First-principles data

1. Hf4Ta4TeSe3 in I4mm: r2SCAN+SOC (remark: doubtful: it includes the strain energy of another functional's geometry) energy of mixing from HfTaSe and HfTaTe in the P4/nmm structure 0.867 meV/atom